At the DFT-PBEsol level, Ta2Mo3 (Fmmm) shows a unit-cell volume of 323.5 Å³ and a number of formula units Z of 4.
According to PET-OMAD-S (machine-learned potential), LaRh2SiAs (I4mm) has a unit cell volume (10 atoms) of 175.2 Å³ and a volume per atom of 17.52 Å³.